formula & symmetry & method & result \\
\hline
P63/mmc AuSn(10-10) on R3m InSe(0001) & - & r2SCAN+rVV10 & shortest distance across the interface 2.97 Å; interface dipole -0.0268 eV \\
MgTeO$_4$(010) & P2/c & r2SCAN & surface energy per unit area 0.9 J m⁻² \\